| Compound | Symmetry | Functional | Result | experiment |
|---|---|---|---|---|
| vanadium ruthenium cobalt silicide VRuCoSi3 | Pmm2 | r2SCAN | formation energy -0.4 eV/atom | - |
| potassium rhodium uranium selenide K2Rh2USe6 | C2/m | r2SCAN+rVV10 | energy separation to the next valence band of the same spin 0.01 eV | - |
| Ca-Ir-Pd-Sn compound Ca2IrPd3Sn4 | P-4m2 | r2SCAN | lightness in the CIE L*a*b* color space 82; redness (a*) 2; CIE b* 14; metric chroma C*_ab 14 | - |
| α-La2S3 | - | r2SCAN+rVV10 shifted to the HSE06 gap | refractive index at 589 nm for light polarized along a 2.79; refractive index n along [010] at λ = 589 nm 2.81; c-axis refractive index at 589 nm 2.89 | La2S3 (phase not stated): refractive index 2.85 (at 589 nm, only one index listed); La2S3 (γ, Th3P4-defect structure, I-43d): refractive index 2.8 (at 550 nm) |